Formula, Space group, Method, Imaginary part of the interband dielectric function at 3 eV, Imaginary part of the interband dielectric function at 5 eV
MgPdSn2, "P2_1/m, #11", r2SCAN, 13, 6.4